{"formula": "anti-ThCr2Si2-type Dy2BiO2", "xc": "r²SCAN", "shear modulus [GPa]": 37.5, "Young's modulus [GPa]": 96.9, "Poisson ratio": 0.29, "density [g/cm³]": 9.39, "hydrostatic bulk modulus [GPa]": 76.9, "universal anisotropy index": 0.92}
{"formula": "Zr2NbReS8", "sg": "Imm2", "xc": "r2SCAN+D3(BJ)", "volume [Å³ per atom]": 20}
{"formula": "Zn2CrTa2O8", "sg": "P-1", "xc": "r2SCAN+U shifted to the HSE06 gap", "refractive index at 589 nm (at 22° from c)": 2.15, "refractive index at 589 nm (at 4° from a)": 2.18, "refractive index at 589 nm (at 38° from b)": 2.30}
{"formula": "Ti2Mn4Ga3", "sg": "C2/m", "xc": "r²SCAN", "elastic constant (C11) [GPa]": 136, "elastic constant (C12) [GPa]": 74.6, "elastic constant (C13) [GPa]": 37.1, "elastic constant (C22) [GPa]": 128, "elastic constant (C23) [GPa]": 74.9, "elastic constant (C33) [GPa]": 195}
{"formula": "UCo", "sg": "I2_13", "case": "(1 1 0) surface, 8.8 Å film", "xc": "SOGGA", "work function [eV]": 3.4}
{"formula": "Er3BiMgSe3", "sg": "Pm-3m", "xc": "r2SCAN+rVV10", "formation energy [eV per atom]": -1.5}
{"formula": "Be3MgTe4", "sg": "P-43m", "xc": "HSE06", "remark": "without LO-TO splitting", "highest zone-center phonon frequency [cm⁻¹]": 487}
{"formula": "Tl3CeY2Se6", "sg": "C2/m", "xc": "r2SCAN+rVV10", "energy above hull [meV/atom]": 3, "cohesive energy [eV/atom]": 4.62, "density [g/cm³]": 6.62}
{"formula": "Ti9Sn4C6", "sg": "P-3m1", "xc": "r²SCAN", "shear modulus [GPa]": 106, "Young's modulus [GPa]": 259}
{"formula": "NiSn", "sg": "P63/mmc", "xc": "r²SCAN", "unscreened plasma energy of free electrons [eV]": 7.11, "least unscreened plasma energy over polarisations [eV]": 5.47, "lowest plasmon [eV]": 14.95, "sunlight absorbed by an opaque piece [%]": 36, "daylight through a 10 nm film [%]": 28, "width of hyperbolic range [eV]": 0.18}
{"formula": "HgSnS", "sg": "Cmcm", "xc": "r2SCAN+rVV10", "elastic constant (C11) [GPa]": 49.1, "elastic constant (C12) [GPa]": 26.7, "elastic constant (C13) [GPa]": 14.1, "elastic constant (C22) [GPa]": 25.7, "elastic constant (C23) [GPa]": 17.1, "elastic constant (C33) [GPa]": 74.8}
{"formula": "FrYbCdTe3", "sg": "Cmcm", "xc": "r2SCAN+rVV10", "mean Bader charge (Fr) [e]": 0.79, "mean Bader charge (Yb) [e]": 1.63, "mean Bader charge (Cd) [e]": 0.48, "mean Bader charge (Te) [e]": -0.97}